Calculations on A15 Nb3Ga with r²SCAN, intrinsic part, bands filled at 300 K yield a spin Hall conductivity in r2SCAN of -315 ħ/e S/cm and a spin Hall conductivity in r2SCAN with the spin along its own flow of 0 ħ/e S/cm.